Computed values

LDA+U gives Zn$_{2}$STe (P$\bar{4}$m2) a volume of the unit cell of 87.44 Å³ and a number of formula units Z of 1.
r²SCAN gives InTi$_{6}$Sb$_{2}$ (P$\bar{6}$2m) a volume of the unit cell of 170.6 Å³ and a number of atoms in the cell of 9.
WC gives YSc2S3 (P-3m1) a volume of the unit cell of 109.1 Å³ and a number of formula units Z of 1.
r²SCAN gives PdFe$_{3}$B$_{2}$ (Fmm2) a volume of the unit cell (Z = 4) of 237.6 Å³ and a volume per atom of 9.900 Å³.